Computed values

Formula, Space group, Method, Result
Al2CO (aluminum monoxycarbide), R-3m, HSE06, conventional cell volume (hexagonal axes) 138.4 Å³; number of formula units Z 3; volume per atom 11.53 Å³
HfGe2SiO8, Pmmm, PBEsol, conventional cell volume (12 atoms) 118.8 Å³
NiSe4, P21/c, r2SCAN+rVV10, conventional cell volume (10 atoms) 203.7 Å³
TlSbO4, Cmmm, r2SCAN+rVV10, conventional cell volume (12 atoms) 156.8 Å³